Q: What does a dielectric-dependent hybrid with spin–orbit coupling give for β-Ga2O3/β-AlIn0.5Ga0.5O3 on β-Ga2O3(−201) (remark: this method failed a lab check: barrier for holes)?
A: The valence band lineup (β-Ga2O3 measured from β-AlIn0.5Ga0.5O3) is -0.217 eV.

Q: What does r2SCAN give for YNbCo2Sb2 (Pmn2_1, no. 31)?
A: The conduction-band effective mass along c is 1.1 m₀, the electron effective mass along the a axis is 1.7 m₀ and the effective electron mass in the b direction is 2.1 m₀.

Q: What does PBEsol give for CsLi2TeI (I4mm, no. 107)?
A: The static relative permittivity is 8.1.

Q: What does PET-OMat-S (machine-learned potential) give for CdZn2Te3 (P3m1, no. 156)?
A: The mean atomic volume is 31.7 Å3/atom.

Task: estimate the SCAN result for W2Cu (Fmmm, no. 69) (remark: doubtful: it includes the strain energy of another functional's geometry).
Answer: formation energy from the elements 0.28 eV per atom

Task: estimate the r2SCAN result for Sc5CN4 (I4/m, no. 87).
Answer: RMS Fermi velocity v_F,rms 4.16 10⁵ m/s, intraband plasma frequency for a-axis polarisation 2.71 eV, ω_p (E ∥ b) 2.71 eV and ħω_p,c 4.32 eV

Q: What does r2SCAN give for Mg4NiAu3 (P4/mmm)?
A: The NN Mg–Ni separation is 2.68 Å and the NN Mg–Au separation is 2.78 Å.

Task: estimate the r2SCAN with spin–orbit coupling result for negative charge carriers (e⁻) in Ba5Si8O21 (C2/c, no. 15).
Answer: Seebeck coefficient at 600 K and a carrier concentration of 1e+18 cm⁻³ -484 μV K⁻¹, Seebeck coefficient at 600 K and a carrier concentration of 1e+19 cm⁻³ -289 μV K⁻¹ and Seebeck coefficient at 600 K and a carrier concentration of 1e+20 cm⁻³ -112 μV K⁻¹

Q: What does r2SCAN give for a (011)-oriented surface of alpha-calcium borohydride (Fddd, no. 70) (B-terminated, with 3 H beneath, from the bulk band edges)?
A: The E_vac − E_CBM is 2.99 eV.

Task: estimate the r2SCAN+rVV10 result for zircon-type calcium chromate.
Answer: shear modulus 31 GPa and Young's modulus 83 GPa

Q: What does r2SCAN give for a neutral Ta antisite on the Al site in Ta5WAl2C4 (P-3m1, no. 164) (48-atom cell)?
A: The mean density of states in a window of roughly ±0.4 eV centred on E_F is 0.299 states/eV per atom.

Q: What does r2SCAN give for CsCl-type YbPd?
A: The volume-specific absorption cross-section σ_abs/V of a small sphere in H₂O (400–700 nm) is 32 μm²/μm³ and the volume-specific absorption cross-section σ_abs/V of a small sphere in H₂O (700–1350 nm) is 4.3 μm²/μm³.

Task: estimate the r2SCAN+rVV10 result for PbU2Se5 (P2_1/c, no. 14).
Answer: Se 4p orbital occupancy per atom 4.4 and occupied Se 4p band center relative to the valence band maximum -2.62 eV

Q: What does PBEsol give for a (010)-oriented surface of IrTe5 (C2/m, no. 12) (10.2 Å film)?
A: The calculated bandgap is 0.00 eV.

Q: What does r2SCAN give for SrCuZn2Al (Imm2)?
A: The volume-specific absorption cross-section σ_abs/V of a small sphere in H₂O (400–700 nm) is 25 μm²/μm³ and the volume-specific absorption cross-section σ_abs/V of a small sphere in H₂O (700–1350 nm) is 3.9 μm²/μm³.

Q: What does r2SCAN with HSE06 band edges give for Gd on Hf's site in Hf3TiO8 (P-1) (site 2i at 0.22 0.29 0.48)?
A: The non-4f unpaired-electron count for net charge 0 is 1 and the non-4f unpaired-electron count for net charge -1 is 0.00.